hexagonal Ni6BGa2 (space group P-62m) by DFT-r2SCAN → volume of the conventional unit cell 95.24 Å³, number of atoms in the cell 9
monoclinic Ca10CoCr9O40 (space group C2) by r²SCAN+U → volume of the conventional unit cell 1646 Å³, number of atoms in the cell 120, volume per atom 13.72 Å³
monoclinic C8H24Cl2N4 (space group P21/c) by r²SCAN+rVV10 → volume of the conventional unit cell 647.5 Å³, number of formula units Z 2, volume per atom 8.520 Å³
orthorhombic Y5In3 intermetallic (space group Cmmm) by DFT-r2SCAN → volume of the conventional unit cell (Z = 2) 453.4 Å³, volume per atom 28.34 Å³
monoclinic indium gallium scandium nitride In2GaScN4 (space group Cm) by DFT-PBE → volume of the conventional unit cell 233.5 Å³, number of atoms in the cell 16
SrZrO3 (space group R3m) by SCAN → volume of the conventional unit cell (hexagonal axes) 212.6 Å³, number of atoms in the cell 15, volume per atom 14.18 Å³
orthorhombic HfZr2Pt3In3 intermetallic (space group Amm2) by PET-OMAD-S (machine-learned potential) → volume of the conventional unit cell (Z = 2) 342.4 Å³
CuZn4O5 (space group R3m) by MACE-MPA-0 (machine-learned potential) → volume of the conventional unit cell (hexagonal axes, 30 atoms) 369.7 Å³
orthorhombic manganese tetrathiomolybdate (space group Cmm2) by r²SCAN+rVV10 → volume of the conventional unit cell 212.9 Å³, number of atoms in the cell 12
CdNbVO6 (space group Amm2) by DFT-PBEsol → volume of the conventional unit cell (18 atoms) 333.0 Å³
fcc silver by DFT-PBE → volume of the conventional unit cell (4 atoms) 71.48 Å³
monoclinic ytterbium cobalt oxide Yb2Co3O8 (space group C2) by r²SCAN+U → volume of the conventional unit cell (Z = 2) 280.0 Å³
tetragonal PtPdLiGa intermetallic (space group P4mm) by optB86b-vdW → volume of the conventional unit cell (Z = 1) 55.10 Å³
NaPS3 (space group Cm) by DFT-HSE06 → volume of the conventional unit cell 227.6 Å³, number of atoms in the cell 10
cubic Ba2GaSn6 intermetallic (space group Fm-3m) by DFT-r2SCAN → volume of the conventional unit cell 1121 Å³, number of atoms in the cell 36
orthorhombic LaPtGa3 intermetallic (space group Fmm2) by DFT-HSE06 → volume of the conventional unit cell 403.0 Å³, number of atoms in the cell 20
HfCuZn2 (space group Cmcm) by DFT-r2SCAN → volume of the conventional unit cell (Z = 4) 245.0 Å³
orthorhombic GeSi2O6 (space group C222) by DFT (LDA) → volume of the conventional unit cell (18 atoms) 259.3 Å³, volume per atom 14.40 Å³
orthorhombic Zn5S3SeTe (space group Imm2) by revPBE0+SOC → volume of the conventional unit cell 452.7 Å³, number of formula units Z 2
B1 zinc oxide by DFT (LDA) → volume of the conventional unit cell (8 atoms) 74.56 Å³
Bi3ScMo2O12 (space group C2/c) by DFT-r2SCAN → volume of the conventional unit cell 1017 Å³, number of atoms in the cell 72
TlCuSnTe3 (space group P21/m) by SOGGA → volume of the conventional unit cell (Z = 2) 336.9 Å³
orthorhombic carbon dioxide (space group Pbcn) by r²SCAN+D3(BJ) (remark: doubtful: two programs disagree under rVV10) → volume of the conventional unit cell 171.2 Å³, number of atoms in the cell 12, volume per atom 14.26 Å³
boehmite (aluminum oxyhydroxide) (space group Cmc21) by r²SCAN+rVV10 → volume of the conventional unit cell (Z = 4) 126.7 Å³, volume per atom 7.920 Å³
monoclinic potassium ruthenium bromide K2RuBr6 (space group C2/m) by DFT-HSE06 → volume of the conventional unit cell (Z = 2) 581.4 Å³, volume per atom 32.30 Å³
orthorhombic tellurium trioxide (space group Pnna) by DFT-r2SCAN → volume of the conventional unit cell (16 atoms) 207.2 Å³, volume per atom 12.95 Å³
Sn9Si16O30S20 (space group Cm) by r²SCAN+rVV10 → volume of the conventional unit cell 2754 Å³, number of formula units Z 2
orthorhombic Zn8N4HF3 (space group C222) by DFT-PBEsol (remark: doubtful: it relaxed to a cell whose proportions differ from the given one's by over 8%) → volume of the conventional unit cell 343.5 Å³, number of formula units Z 2, volume per atom 10.73 Å³
monoclinic zirconium niobium nitride Zr4Nb3N7 (space group C2/m) by DFT-r2SCAN → volume of the conventional unit cell (28 atoms) 324.0 Å³
tetragonal BaCs2I2Cl2 (space group I4/mmm) by r²SCAN+rVV10 → volume of the conventional unit cell 669.9 Å³, number of formula units Z 2
rhombohedral tantalum vanadium tungsten carbide TaVWC2 (space group R3m) by PET-OMat-S (machine-learned potential) → volume of the conventional unit cell (hexagonal axes) 174.0 Å³, number of atoms in the cell 15
NbTa2Ge2Si4 (space group Fmm2) by DFT-HSE06 → volume of the conventional unit cell (Z = 4) 540.9 Å³